formula	symmetry	functional	CBM effective mass [m_0]
NaLiMg2B2N4	C222	PBEsol	0.46
C16H12N2O6Zn	No. 2	r2SCAN+rVV10	3.90
Ca2GeAs2	No. 36	AK13	0.38
SnIrTe	No. 4	r2SCAN	1.30
Tl3NpF8	No. 221	r2SCAN	12.00
Sr2FeAmO6	Fm-3m	r2SCAN+U	1.50
SiBiTe3	No. 148	r2SCAN+D3(BJ)	0.15
GdUH2I4	P-6m2	r2SCAN+rVV10	1.90